First-principles data

- Zr5N4 in #87: PET-MAD corrected by r2SCAN, by thermodynamic integration melting point 3188 K, latent heat of melting from a potential corrected by density functional theory 470.7 kJ/mol, ΔV_fus/V (interatomic potential with DFT correction) 16.6 %
- Tm2Ge2O7 in #227: PET-OMat corrected by r2SCAN, by thermodynamic integration melting point 1895 K, latent heat of melting from a potential corrected by density functional theory 195 kJ/mol, ΔV_fus/V (interatomic potential with DFT correction) 16.9 %